Simulation summary

At the AM05 level, PbCa₂SrTeSe₃ (space group Pm) shows a cell volume of 232.8 Å³, a number of atoms in the cell of 8 and a volume per atom of 29.10 Å³.
According to PBE+D3(BJ), rhombohedral bismuth triselenide has a cell volume (hexagonal axes) of 421.7 Å³ and a number of atoms in the cell of 15.
According to r2SCAN+D4, Bi5Se2S3I5 (space group Cm) has a cell volume (30 atoms) of 1021 Å³.
At the DFT (LDA) level, Cd2Zr2Zn (space group I4/mmm) shows a cell volume of 188.0 Å³ and a number of atoms in the cell of 10.
According to SevenNet-l3i5 (machine-learned potential), ZnSc2Se2Te2 (space group C2) has a cell volume of 455.2 Å³ and a number of atoms in the cell of 14.
At the DFT-r2SCAN level, LuRu3Ge2 (space group P6/mmm) shows a cell volume of 99.54 Å³, a number of atoms in the cell of 6 and a volume per atom of 16.59 Å³.
According to DFT-r2SCAN, Na2Zn3Sn2S8 (space group P-4) has a cell volume of 354.1 Å³ and a number of formula units Z of 1.
At the DFT-r2SCAN level, CuTi₅As₃ (space group P6₃/mcm) shows a cell volume of 270.2 Å³, a number of atoms in the cell of 18 and a volume per atom of 15.01 Å³.
According to r2SCAN+rVV10, BiP2O6F (space group P-1) has a cell volume of 256.6 Å³ and a number of formula units Z of 2.
According to DFT-PBE, NbLaBa₂O₆ (space group C2/m) has a cell volume of 330.3 Å³ and a number of formula units Z of 2.
At the HSE06+D3(BJ) level, Sr2CuZn (space group R3m) shows a cell volume (hexagonal axes) of 374.3 Å³ and a number of formula units Z of 3.
At the DFT-PBE level, lanthanum yttriate (space group P3m1) shows a cell volume (Z = 1) of 76.00 Å³ and a volume per atom of 15.20 Å³.